compound  space group  method  result
InAl2GaP2Sb2  P1  DFT (r2SCAN)  volume of the unit cell (8 atoms) 205.6 Å³
Ag2MgZn  Fm-3m  LAK  conventional cell volume 284.8 Å³; number of atoms in the cell 16
BiCa2  I4/mmm  DFT (LDA)  cell volume (Z = 4) 368.8 Å³
AsNbTe  Immm  r²SCAN+rVV10  cell volume V (12 atoms) 253.2 Å³
KAgThS3  Cmcm  r²SCAN+rVV10  unit cell volume 614.4 Å³; number of formula units Z 4
Pb4S3Te  Pm-3m  DFT (r2SCAN)  volume of the conventional unit cell (8 atoms) 232.0 Å³; volume per atom 29.00 Å³
Al4P2SeTe  Fmm2  DFT (PBE)  unit cell volume 721.3 Å³; number of formula units Z 4
AsIn3Rh6S4  P2  hybrid DFT (HSE06)  conventional cell volume 241.6 Å³; number of atoms in the cell 14
CsFe2P2  I4/mmm  DFT (r2SCAN)  unit cell volume (10 atoms) 220.5 Å³
BaCuSn3  I4mm  DFT (r2SCAN)  volume of the conventional unit cell (Z = 2) 269.2 Å³; volume per atom 26.92 Å³
InIrO4  P2_1/c  DFT (PBEsol)  volume of the conventional unit cell 140.1 Å³; number of formula units Z 2; volume per atom 11.68 Å³
Fe7Ni  Im-3m  DFT (r2SCAN)  unit cell volume 185.3 Å³; number of atoms in the cell 16; volume per atom 11.58 Å³
AsPS3  P1  r²SCAN+D4  unit cell volume 239.4 Å³; number of atoms in the cell 10
AlN5Sc3Y  Imm2  MACE-MPA-0 (machine-learned potential)  unit cell volume 232.6 Å³; number of formula units Z 2
TiMo2VTe8  Pm  DFT (LDA)  unit cell volume (Z = 1) 291.9 Å³
Nb5V2  R-3m  hybrid DFT (HSE06)  unit-cell volume (hexagonal axes) 346.4 Å³; number of formula units Z 3; volume per atom 16.49 Å³